Calculated properties

## Sr<sub>8</sub>PtSi<sub>2</sub>O<sub>14</sub> in C2, Al incorporated on the Si sublattice
r²SCAN with HSE06 band edges results
remark: further charges may be stable
emission width at 300 K (electron capture at charge 0): 0.60 eV

## GdV0.625Al0.375O3 in Pnma, random alloy
r²SCAN+U results
mean sizes of spin moments in atomic spheres (Gd): 6.85 μB
mean sizes of spin moments in atomic spheres (V): 1.49 μB